DFT-r2SCAN run on ZrSi64 (P-43m) finished: hydrostatic bulk modulus = 96.7 GPa
a learned potential run on amorphous Si82Al11Ti7 oxide finished: density = 2.249 g/cm³, number density = 65.957 atoms/nm³, mean coordination of the cations = 4.021
DFT-r2SCAN run on Ca2AlVO6 (No. 12) finished: electrons per atom (filled shells, Al 3p) = 0.6, band centre from the valence band top (filled shells, Al 3p) = -4.28 eV, electrons per atom (filled shells, V 3d) = 2.9, band centre from the valence band top (filled shells, V 3d) = -4.04 eV, electrons per atom (filled shells, O 2p) = 5.1, band centre from the valence band top (filled shells, O 2p) = -2.53 eV
r2SCAN+rVV10 on a learned potential's paths run on AgMg2AlSe4 (No. 121), Ag_i diffusion, ion charge: 1, path: the easiest finished: migration barrier = 0.13 eV
r2SCAN+U run on Ti2TcO6 (No. 14) finished: density = 5.07 g/cm³, energy above competing phases = 7 meV/atom
DFT-r2SCAN run on HfNb2Mo (No. 71) finished: resistivity times mean free path along worst axis = 9.64 ×10⁻¹⁶ Ω m²
DFT-r2SCAN run on BaIn(BO3)F2 (No. 176), T/K = 300 finished: cubic forces at classical thermal displacements percent of harmonic = 17, four phonon percent of heat carrying phonons scattering = 16, tunnelling percent of conductivity = 23
DFT-r2SCAN run on CuTaO3F (No. 2), T/K = 300 finished: cubic forces at classical thermal displacements percent of harmonic = 15, four phonon percent of heat carrying phonons scattering = 7, tunnelling percent of conductivity = 4